DFT results

Calculations on Te<sub>4</sub>Zr<sub>5</sub> (#87) with CHGNet 0.3.0 (machine-learned potential) yield a unit-cell volume of 464.8 Å³ and a number of atoms in the cell of 18. Calculations on GeMg<sub>2</sub>O<sub>6</sub>Ti (#146) with RPBE yield a unit-cell volume (hexagonal axes, Z = 3) of 322.7 Å³. With PBE, we obtain for Co<sub>3</sub>N<sub>4</sub> (#227) a unit-cell volume of 492.6 Å³ and a number of formula units Z of 8. Calculations on AlB<sub>2</sub>InO<sub>6</sub> (#5) with r²SCAN yield a unit-cell volume of 380.4 Å³ and a number of formula units Z of 4. With PBEsol, we obtain for As<sub>2</sub>CdLi<sub>2</sub>Zn (#115) a unit-cell volume of 111.4 Å³ and a number of formula units Z of 1. Calculations on MgPb<sub>4</sub>S<sub>3</sub>Se<sub>2</sub> (#107) with HSE06 yield a unit-cell volume (Z = 2) of 527.2 Å³. With HSE06+D3(BJ), we obtain for TaTe2 (Pa-3) a unit-cell volume of 302.9 Å³, a number of atoms in the cell of 12 and a volume per atom of 25.24 Å³. Calculations on MoRu<sub>5</sub> (#187) with PBE yield a unit-cell volume (6 atoms) of 84.47 Å³.